DFT results

compound; space group; method; result
KNpGeO₅; #15; r2SCAN shifted to the HSE06 gap; "refractive index at long wavelengths 1.86; electronic permittivity 3.46; refractive index at 589 nm 1.90; birefringence at long wavelengths 0.076; birefringence at 589 nm 0.082; Abbe number 27"
barium strontium iodide (Ba₂SrI₆); #189; r2SCAN+rVV10; "rms displacement at 298 K (Ba, c) 0.139 Å; rms displacement at 298 K (Ba, perpendicular to c) 0.129 Å; rms displacement at 298 K (Sr, c) 0.118 Å; rms displacement at 298 K (Sr, perpendicular to c) 0.168 Å; rms displacement at 298 K (I, c) 0.146 Å; rms displacement at 298 K (I, perpendicular to c) 0.138 Å"